At the BEEF-vdW, on RPBE's structures level, Ag₅Cd₈(110) (space group I4̄3m) (remark: relaxed again to a volume 9% larger than its try's) shows an O adsorption energy (BEEF-vdW) of 0.77 eV, an OOH adsorption energy (BEEF-vdW) of 3.21 eV and a BEEF-vdW adsorption energy difference E_ads(O) − E_ads(OOH) of -2.43 eV.